First-principles data

Q: What does r2SCAN meta-GGA give for triclinic GaS₃Sr in P-1, #2 (calculated at 600 K)?
A: The median heat-carrier MFP is 13 nm, the median group velocity v_g of the heat carriers is 2.2 km/s and the median lifetime of heat-carrying phonons is 4.8 ps.

Q: What does r2SCAN meta-GGA give for CrGe in P213 (at 600 K)?
A: The median heat-carrier MFP is 17 nm, the median group velocity v_g of the heat carriers is 2.8 km/s and the median lifetime of heat-carrying phonons is 5.4 ps.

Q: What does r2SCAN+U give for ferrobustamite (Ca₅FeO₁₈Si₆) (calculated at 600 K)?
A: The median heat-carrier MFP is 11 nm, the median group velocity v_g of the heat carriers is 3.8 km/s and the median lifetime of heat-carrying phonons is 2.5 ps.

Q: What does r2SCAN meta-GGA give for rhombohedral AlCr₃S₈Zn₂ in R-3m, #166 (calculated at 600 K)?
A: The median heat-carrier MFP is 81 nm, the median group velocity v_g of the heat carriers is 3.4 km/s and the median lifetime of heat-carrying phonons is 21 ps.

Q: What does r2SCAN meta-GGA give for monoclinic F₇GeY in P2₁/c, #14 (calculated at 600 K)?
A: The median heat-carrier MFP is 13 nm, the median group velocity v_g of the heat carriers is 3.0 km/s and the median lifetime of heat-carrying phonons is 3.9 ps.

Q: What does r2SCAN+U give for NiGaAlO4 in Imma (at 300 K)?
A: The median heat-carrier MFP is 170 nm, the median group velocity v_g of the heat carriers is 4.5 km/s and the median lifetime of heat-carrying phonons is 35 ps.

Q: What does r2SCAN+U give for orthorhombic FeNbO₈Sr₄ in Cmmm, #65 (calculated at 300 K)?
A: The median heat-carrier MFP is 2.2 nm, the median group velocity v_g of the heat carriers is 3.2 km/s and the median lifetime of heat-carrying phonons is 0.73 ps.

Q: What does r2SCAN+rVV10 give for tetragonal AgIn₃Sb₂Te₂ in P-4m2, #115 (calculated at 600 K)?
A: The median heat-carrier MFP is 12 nm, the median group velocity v_g of the heat carriers is 1.5 km/s and the median lifetime of heat-carrying phonons is 7.5 ps.

Task: estimate the r2SCAN meta-GGA result for orthorhombic MoN₃Y in Cmcm, #63 (calculated at 300 K).
Answer: median heat-carrier MFP 48 nm, median group velocity v_g of the heat carriers 3.4 km/s and median lifetime of heat-carrying phonons 12 ps

Task: estimate the r2SCAN meta-GGA result for monoclinic B₄O₈Th in C2/c, #15 (calculated at 300 K).
Answer: median heat-carrier MFP 40 nm, median group velocity v_g of the heat carriers 3.1 km/s and median lifetime of heat-carrying phonons 14 ps

Task: estimate the r2SCAN+U result for rhombohedral Co₂GeO₄ in R-3m, #166 (calculated at 600 K).
Answer: median heat-carrier MFP 41 nm, median group velocity v_g of the heat carriers 3.6 km/s and median lifetime of heat-carrying phonons 9.3 ps

Task: estimate the r2SCAN meta-GGA result for TlSe-type InKS₂ (calculated at 300 K).
Answer: median heat-carrier MFP 21 nm, median group velocity v_g of the heat carriers 2.5 km/s and median lifetime of heat-carrying phonons 7.6 ps

Task: estimate the r2SCAN+rVV10 result for monoclinic NiPt₂Se₆ in C2/m, #12 (calculated at 600 K).
Answer: median heat-carrier MFP 57 nm, median group velocity v_g of the heat carriers 2.4 km/s and median lifetime of heat-carrying phonons 20 ps

Task: estimate the r2SCAN+rVV10 result for orthorhombic BaGa₂S₂Te₂ in Cccm, #66 (calculated at 600 K).
Answer: median heat-carrier MFP 5.9 nm, median group velocity v_g of the heat carriers 1.6 km/s and median lifetime of heat-carrying phonons 3.6 ps

Task: estimate the r2SCAN meta-GGA result for marcasite FeTe₂ (calculated at 600 K).
Answer: median heat-carrier MFP 42 nm, median group velocity v_g of the heat carriers 2.6 km/s and median lifetime of heat-carrying phonons 16 ps

Task: estimate the r2SCAN meta-GGA result for trigonal CMgO₃ in P321, #150 (calculated at 600 K).
Answer: median heat-carrier MFP 7.8 nm, median group velocity v_g of the heat carriers 4.2 km/s and median lifetime of heat-carrying phonons 1.8 ps

Task: estimate the r2SCAN meta-GGA result for BaSrF2 in R-3m (at 300 K).
Answer: median heat-carrier MFP 28 nm, median group velocity v_g of the heat carriers 2.1 km/s and median lifetime of heat-carrying phonons 14 ps

Q: What does r2SCAN+U give for monoclinic CoMnO₆Y₂ in P2₁/c, #14 (calculated at 600 K)?
A: The median heat-carrier MFP is 20 nm, the median group velocity v_g of the heat carriers is 3.5 km/s and the median lifetime of heat-carrying phonons is 4.2 ps.

Q: What does r2SCAN+rVV10 give for rhombohedral HfS₂ in R-3m, #166 (calculated at 600 K)?
A: The median heat-carrier MFP is 28 nm, the median group velocity v_g of the heat carriers is 2.9 km/s and the median lifetime of heat-carrying phonons is 8.6 ps.

Q: What does r2SCAN meta-GGA give for tetragonal ordered Sn₀.₂₅Ge₀.₂₅Si₀.₅ in I-42d, #122 (calculated at 300 K)?
A: The median heat-carrier MFP is 670 nm, the median group velocity v_g of the heat carriers is 2.8 km/s and the median lifetime of heat-carrying phonons is 230 ps.

Q: What does r2SCAN meta-GGA give for double perovskite La₂MgO₆Sn (calculated at 600 K)?
A: The median heat-carrier MFP is 31 nm, the median group velocity v_g of the heat carriers is 3.1 km/s and the median lifetime of heat-carrying phonons is 7.4 ps.

Q: What does r2SCAN meta-GGA give for orthorhombic Ge₂N₂O in Imm2, #44 (calculated at 300 K)?
A: The median heat-carrier MFP is 130 nm, the median group velocity v_g of the heat carriers is 4.0 km/s and the median lifetime of heat-carrying phonons is 28 ps.

Q: What does r2SCAN meta-GGA give for tetragonal N₄O₃Si₃Y₂ in P-42₁m, #113 (calculated at 600 K)?
A: The median heat-carrier MFP is 8.8 nm, the median group velocity v_g of the heat carriers is 4.1 km/s and the median lifetime of heat-carrying phonons is 2.4 ps.

Task: estimate the r2SCAN meta-GGA result for trigonal C₆Mn₂N₆Os in P-31m, #162 (calculated at 300 K).
Answer: median heat-carrier MFP 31 nm, median group velocity v_g of the heat carriers 2.8 km/s and median lifetime of heat-carrying phonons 9.4 ps

Task: estimate the r2SCAN+rVV10 result for rhombohedral FIrS in R3m, #160 (calculated at 600 K).
Answer: median heat-carrier MFP 40 nm, median group velocity v_g of the heat carriers 2.9 km/s and median lifetime of heat-carrying phonons 13 ps

Task: estimate the r2SCAN+rVV10 result for monoclinic SSeTeZr in P2₁/m, #11 (calculated at 300 K).
Answer: median heat-carrier MFP 41 nm, median group velocity v_g of the heat carriers 2.1 km/s and median lifetime of heat-carrying phonons 17 ps

Task: estimate the r2SCAN meta-GGA result for Sr6Cr9O2S22 in R-3 (at 600 K).
Answer: median heat-carrier MFP 5.9 nm, median group velocity v_g of the heat carriers 2.0 km/s and median lifetime of heat-carrying phonons 2.5 ps

Q: What does r2SCAN meta-GGA give for orthorhombic GaNOZn in Pca2₁, #29 (calculated at 300 K)?
A: The median heat-carrier MFP is 310 nm, the median group velocity v_g of the heat carriers is 3.2 km/s and the median lifetime of heat-carrying phonons is 74 ps.

Task: estimate the r2SCAN meta-GGA result for SrNb8O14 in Pbam (at 600 K).
Answer: median heat-carrier MFP 7.1 nm, median group velocity v_g of the heat carriers 2.7 km/s and median lifetime of heat-carrying phonons 2.5 ps

Q: What does r2SCAN meta-GGA give for La6CrGe2S14 in P1 (at 300 K)?
A: The median heat-carrier MFP is 52 nm, the median group velocity v_g of the heat carriers is 2.6 km/s and the median lifetime of heat-carrying phonons is 15 ps.

Task: estimate the r2SCAN meta-GGA result for tetragonal ordered Cd₀.₅Zn₀.₅SiAs₂ in I-4, #82 (calculated at 600 K).
Answer: median heat-carrier MFP 110 nm, median group velocity v_g of the heat carriers 2.5 km/s and median lifetime of heat-carrying phonons 37 ps

Task: estimate the r2SCAN meta-GGA result for monoclinic AgO₂Sr in C2/m, #12 (calculated at 600 K).
Answer: median heat-carrier MFP 7.5 nm, median group velocity v_g of the heat carriers 2.0 km/s and median lifetime of heat-carrying phonons 4.5 ps